With r2SCAN, we obtain for Pd2Co [Immm, orthorhombic] a shear modulus of elasticity of 59.6 GPa, an elastic modulus of 160 GPa, a lateral contraction ratio ν of 0.35, a volumetric mass density of 10.8 g/cm3, a bulk modulus B of 174 GPa and a universal elastic anisotropy index of 2.1.

Calculations on ZnMgTh [P-62m, hexagonal] with r2SCAN yield a Th 6d partial density of states at the Fermi level per eV per Th atom of 0.87, a Th 5f partial density of states at the Fermi level per eV per Th atom of 0.22 and a Zn 3d partial density of states at the Fermi level per eV per Zn atom of 0.011.

Calculations on NbTiGeC [P-6m2, hexagonal] with PBEsol yield a lowest optical-branch frequency at the BZ center (negative for an imaginary mode) of 95.84 1/cm, a basal-plane resistivity due to electron-phonon scattering at 300 K of 23.69 μΩ-cm, a c-axis ρ_e-ph at 300 K of 47.23 μΩ-cm, an e-ph coupling constant of 0.598 and an electronic mean free path at T = 300 K of 4.405 nm.

With LDA, we obtain for ZnCd6Se3Te4 [R3m, rhombohedral] (remark: doubtful: it includes the strain energy of another functional's geometry) an enthalpy of formation of -0.42 eV per atom.

With r2SCAN, we obtain for In4Ag4Sr3 [Immm, orthorhombic] an average partial charge on strontium by Bader partitioning of 1.37 e, an average partial charge on silver by Bader partitioning of -0.83 e and an average partial charge on indium by Bader partitioning of -0.19 e.

Calculations on MgCoTe3 [C2/m] with r2SCAN+rVV10 yield a volumetric mass density of 6.22 g/cm3, a ΔE vs. competing phases of 157 meV atom⁻¹, a cohesion energy of 3.23 eV per atom and a D(E_F) of 0.06 per eV per atom.

Calculations on RhPdLi2F8 [Cmmm, orthorhombic] with r2SCAN yield a V_zz(Li) of 0.055 ×10²¹ V/m², a η_Q(Li) of 0.63, an unsigned quadrupole coupling constant (QCC) of Li of 0.053 MHz, a Li NQR frequency ν_NQR (highest line) of 0.028 MHz, a V_zz(Rh) of -12.0 ×10²¹ V/m² and a η_Q(Rh) of 0.32.

With r2SCAN, we obtain for HfRhCuGa [F-43m] an enthalpy of formation of -0.57 eV per atom.

With RPA+ on HSE06's orbitals, we obtain for diffusion of interstitial Ag in rhombohedral lithium tantalate (q = +2, unpaired electrons: 1) (remark: this method missed its lab check) an activation energy for migration in the (0 0 1) plane of 1.70 eV.

Calculations on Zn4MnSc [F-43m, cubic] with r2SCAN yield an interband imaginary permittivity ε″ at 0.5 eV of 90, an interband imaginary permittivity ε″ at 0.75 eV of 58, an interband imaginary permittivity ε″ at 1 eV of 49, an interband imaginary permittivity ε″ at 1.25 eV of 38, an interband imaginary permittivity ε″ at 1.5 eV of 29 and an interband imaginary permittivity ε″ at 2 eV of 18.

Calculations on Ag4HfY [P4/mmm, tetragonal] with r2SCAN yield an elastic tensor component C11 of 124 GPa, an elastic tensor component C12 of 106 GPa, an elastic tensor component C13 of 78.2 GPa, an elastic tensor component C33 of 164 GPa, an elastic tensor component C44 of 49.1 GPa and an elastic tensor component C66 of 84.3 GPa.

Calculations on Mo incorporated on the W site (Mo_W) in non-crystalline W25O75 with HSE06 (remark: this method missed its lab check; a learned potential made the glass) yield a SD of vertical charge transition level from E_VBM across defect sites (q: +1 → 0) of 0.36 eV and a SD of vertical charge transition level from E_VBM across defect sites (q: -1 → 0) of 0.24 eV.

With r2SCAN, we obtain for Ba2Pt6SiAs [R-3m] an enthalpy of formation of -0.82 eV per atom.

With r2SCAN, we obtain for Nb14TaTi [Cmmm, orthorhombic] an enthalpy of formation of 0.01 eV per atom.

With r2SCAN, we obtain for TiSrLi2S4 [I-42m, tetragonal] an ab-plane effective electron mass of 2.6 m₀ and an electron effective mass along c of 4.2 m₀.

Calculations on AlAuTe2 [Ibam, orthorhombic] with ensemble Monte Carlo (on r2SCAN's valleys corrected by HSE06) yield an electron velocity roll-off from the peak field E_p to 2E_p of 28 %, a maximum electron drift velocity of 1.14 10⁷ cm/s, an electric field to reach 90% of the maximum electron drift velocity of 15 kV/cm, a Monte Carlo electron mobility along the field of 1100 cm²/(V s), an electric field at peak electron drift velocity of 23 kV/cm and a mean electron energy ⟨E⟩ (F = 100 kV/cm) of 0.526 eV.

Calculations on AuRhFe2 [P4/mmm, tetragonal] with r2SCAN yield a density of states at the Fermi energy including spin-orbit interaction of 0.61 per eV per atom.

Calculations on magnesium tungsten oxide (MgWO4) [C2/m, monoclinic] with G0W0 from r2SCAN yield a computed difference between the direct and fundamental G0W0 band gaps without excitonic effects of 0.57 eV.

With r2SCAN+rVV10 with HSE06 band edges, we obtain for In on Cd's site in Ag2CdSiTe4 [I-42m] (in the growth that favours it most) a midgap formation energy of 0.66 eV.

Calculations on AlAgCaF6 [P-31c, trigonal] with r2SCAN yield an average partial charge on silver by Bader partitioning of 0.78 e, an average partial charge on calcium by Bader partitioning of 1.72 e, an average partial charge on aluminum by Bader partitioning of 2.64 e and an average partial charge on fluorine by Bader partitioning of -0.86 e.

Calculations on W [Im-3m] with HSEsol yield a single-crystal elastic constant C33 of 619 GPa, a single-crystal elastic constant C44 of 176 GPa and a single-crystal elastic constant C66 of 176 GPa. Experimentally, W (Im-3m) has a C44 of 160.72 GPa (bcc, single crystal, 300 K).

Calculations on BaSi2 [P4332] (+1.5% uniaxial strain along [001]) with SevenNet-l3i5 (machine-learned potential) yield a lowest optical-branch frequency at the BZ center (negative for an imaginary mode) of 51.38 1/cm.

Calculations on electrons in BaIn2O4 [P21/c] with r2SCAN+SOC yield a Seebeck coefficient α for a doping density of 1e+18/cm³ at 600 K of -424 μV/K, a Seebeck coefficient α for a doping density of 1e+19/cm³ at 600 K of -232 μV/K and a Seebeck coefficient α for a doping density of 1e+20/cm³ at 600 K of -82 μV/K.

Calculations on Ru2MnHf [P4/mmm, tetragonal] with HSE06 yield an enthalpy of formation of -0.54 eV per atom.